Computed values

LaCe₂O₄I (P4/mmm, #123) by r²SCAN+U => principal EFG component V_zz at the La site -1.40 ×10²¹ V/m², EFG asymmetry parameter η at the La site 0.00, abs(C_Q) for La 6.97 MHz, highest ν_NQR(La) 1.49 MHz, principal EFG component V_zz at the O site -1.15 ×10²¹ V/m², EFG asymmetry parameter η at the O site 0.06
Ba₂ZnGa (R3m, #160) by r²SCAN+rVV10 => principal EFG component V_zz at the Zn site 7.86 ×10²¹ V/m², EFG asymmetry parameter η at the Zn site 0.00, abs(C_Q) for Zn 23.2 MHz, highest ν_NQR(Zn) 6.95 MHz, principal EFG component V_zz at the Ga site -0.29 ×10²¹ V/m², EFG asymmetry parameter η at the Ga site 0.00
MgVB₄ (Immm, #71) by r2SCAN => principal EFG component V_zz at the Mg site 0.37 ×10²¹ V/m², EFG asymmetry parameter η at the Mg site 0.18, abs(C_Q) for Mg 1.76 MHz, highest ν_NQR(Mg) 0.525 MHz, principal EFG component V_zz at the V site 0.82 ×10²¹ V/m², EFG asymmetry parameter η at the V site 0.24
Sr₂CaAu₄Al₃ (P-4m2, #115) by r2SCAN => principal EFG component V_zz at the Sr site 2.35 ×10²¹ V/m², EFG asymmetry parameter η at the Sr site 0.34, abs(C_Q) for Sr 17.3 MHz, highest ν_NQR(Sr) 2.86 MHz, principal EFG component V_zz at the Ca site 2.90 ×10²¹ V/m², EFG asymmetry parameter η at the Ca site 0.00
Ca₃Mg₂Au₃ (P6₃/mcm, #193) by r2SCAN => principal EFG component V_zz at the Ca site -1.21 ×10²¹ V/m², EFG asymmetry parameter η at the Ca site 0.63, abs(C_Q) for Ca 1.19 MHz, highest ν_NQR(Ca) 0.245 MHz, principal EFG component V_zz at the Mg site -0.49 ×10²¹ V/m², EFG asymmetry parameter η at the Mg site 0.00
cubic perovskite lanthanum aluminate by r2SCAN => principal EFG component V_zz at the La site 0.00 ×10²¹ V/m², principal EFG component V_zz at the Al site 0.00 ×10²¹ V/m², principal EFG component V_zz at the O site 1.81 ×10²¹ V/m², EFG asymmetry parameter η at the O site 0.00, abs(C_Q) for O 1.12 MHz, highest ν_NQR(O) 0.336 MHz
ZnRhF7 (Imma) by r2SCAN => principal EFG component V_zz at the Zn site -7.74 ×10²¹ V/m², EFG asymmetry parameter η at the Zn site 0.02, abs(C_Q) for Zn 22.8 MHz, highest ν_NQR(Zn) 6.85 MHz, principal EFG component V_zz at the Rh site 14.4 ×10²¹ V/m², EFG asymmetry parameter η at the Rh site 0.05
Zr2Al3 (P4/m) by r2SCAN => principal EFG component V_zz at the Zr site -4.15 ×10²¹ V/m², EFG asymmetry parameter η at the Zr site 0.74, abs(C_Q) for Zr 17.7 MHz, highest ν_NQR(Zr) 4.88 MHz
BaAg6F12 (R-3m) by r2SCAN => principal EFG component V_zz at the Ag site 4.42 ×10²¹ V/m², EFG asymmetry parameter η at the Ag site 0.87, principal EFG component V_zz at the Ba site 9.48 ×10²¹ V/m², EFG asymmetry parameter η at the Ba site 0.01, abs(C_Q) for Ba 54.1 MHz, highest ν_NQR(Ba) 27.0 MHz
Ti4CuGa3 (P4/mmm) by r2SCAN => principal EFG component V_zz at the Cu site -3.57 ×10²¹ V/m², EFG asymmetry parameter η at the Cu site 0.06, abs(C_Q) for Cu 19.0 MHz, highest ν_NQR(Cu) 9.49 MHz
Ca₆Au₂S (P2₁/c, #14) by r2SCAN => principal EFG component V_zz at the S site 1.18 ×10²¹ V/m², EFG asymmetry parameter η at the S site 0.67, abs(C_Q) for S 1.98 MHz, highest ν_NQR(S) 1.06 MHz
BiCoF₆ (P-1, #2) by r²SCAN+U => principal EFG component V_zz at the Bi site -6.99 ×10²¹ V/m², EFG asymmetry parameter η at the Bi site 0.17, abs(C_Q) for Bi 71.3 MHz, highest ν_NQR(Bi) 11.9 MHz, principal EFG component V_zz at the Co site 24.0 ×10²¹ V/m², EFG asymmetry parameter η at the Co site 0.07
BaMnMoO₆ (P312, #149) by r²SCAN+U => principal EFG component V_zz at the Ba site -9.27 ×10²¹ V/m², EFG asymmetry parameter η at the Ba site 0.00, abs(C_Q) for Ba 52.9 MHz, highest ν_NQR(Ba) 26.5 MHz, principal EFG component V_zz at the Mn site -0.089 ×10²¹ V/m², EFG asymmetry parameter η at the Mn site 0.00
C₁₂H₁₆N₃O₂ (C2/c, #15) by r²SCAN+rVV10 => principal EFG component V_zz at the O site 22.5 ×10²¹ V/m², EFG asymmetry parameter η at the O site 0.78, abs(C_Q) for O 13.9 MHz, highest ν_NQR(O) 3.82 MHz
TaB₃ (C2/m, #12) by r2SCAN => principal EFG component V_zz at the Ta site 1.36 ×10²¹ V/m², EFG asymmetry parameter η at the Ta site 0.67, abs(C_Q) for Ta 105 MHz, highest ν_NQR(Ta) 21.3 MHz
CaGaGe (P63/mmc) by r2SCAN => principal EFG component V_zz at the Ga site 3.89 ×10²¹ V/m², EFG asymmetry parameter η at the Ga site 0.00, abs(C_Q) for Ga 16.1 MHz, highest ν_NQR(Ga) 8.05 MHz, principal EFG component V_zz at the Ge site -3.28 ×10²¹ V/m², EFG asymmetry parameter η at the Ge site 0.00
YbThSi₂O₇ (C2, #5) by r2SCAN => principal EFG component V_zz at the Th site 47.8 ×10²¹ V/m², EFG asymmetry parameter η at the Th site 0.66, abs(C_Q) for Th 3591 MHz, highest ν_NQR(Th) 1004 MHz, principal EFG component V_zz at the Si site 2.00 ×10²¹ V/m², EFG asymmetry parameter η at the Si site 0.27
Sc12Ni6Si (Im-3) by r2SCAN => principal EFG component V_zz at the Sc site -2.09 ×10²¹ V/m², EFG asymmetry parameter η at the Sc site 0.22, abs(C_Q) for Sc 11.1 MHz, highest ν_NQR(Sc) 2.37 MHz, principal EFG component V_zz at the Ni site -8.38 ×10²¹ V/m², EFG asymmetry parameter η at the Ni site 0.83
Hf2CoPdCu2Al2 (P-4m2) by r2SCAN => principal EFG component V_zz at the Al site -0.31 ×10²¹ V/m², EFG asymmetry parameter η at the Al site 0.30, abs(C_Q) for Al 1.11 MHz, highest ν_NQR(Al) 0.327 MHz
Pd₃Bi₂Se (C2/c, #15) by r2SCAN => principal EFG component V_zz at the Bi site -17.9 ×10²¹ V/m², EFG asymmetry parameter η at the Bi site 0.23, abs(C_Q) for Bi 182 MHz, highest ν_NQR(Bi) 30.3 MHz, principal EFG component V_zz at the Se site 5.21 ×10²¹ V/m², EFG asymmetry parameter η at the Se site 0.80
C₂H₅Cl₅GaP₅ (P2₁/c, #14) by r²SCAN+rVV10 => principal EFG component V_zz at the Ga site 1.95 ×10²¹ V/m², EFG asymmetry parameter η at the Ga site 0.12, abs(C_Q) for Ga 8.08 MHz, highest ν_NQR(Ga) 4.05 MHz
Mg5Cu (C2/m) by r2SCAN => principal EFG component V_zz at the Cu site 0.60 ×10²¹ V/m², EFG asymmetry parameter η at the Cu site 0.56, abs(C_Q) for Cu 3.17 MHz, highest ν_NQR(Cu) 1.67 MHz
wolframite-type MnMoO4 (P2/c) by r²SCAN+U => principal EFG component V_zz at the Mn site 2.05 ×10²¹ V/m², EFG asymmetry parameter η at the Mn site 0.73, abs(C_Q) for Mn 16.4 MHz, highest ν_NQR(Mn) 4.52 MHz, principal EFG component V_zz at the Mo site 8.58 ×10²¹ V/m², EFG asymmetry parameter η at the Mo site 0.95
Ba₆Au₂TlI₃ (C2/m, #12) by r²SCAN+rVV10 => principal EFG component V_zz at the Tl site -48.6 ×10²¹ V/m², EFG asymmetry parameter η at the Tl site 0.28